Computed values

Task: estimate the r2SCAN-L result for ZnIrTiY in #216.
Answer: cell volume V 289.8 Å³ and number of atoms in the cell 16

Q: What does MACE-MPA-0 (machine-learned potential) give for Zr3Zn4In2 in C2/m?
A: The cell volume V is 339.9 Å³, the number of formula units Z is 2 and the volume per atom is 18.89 Å³.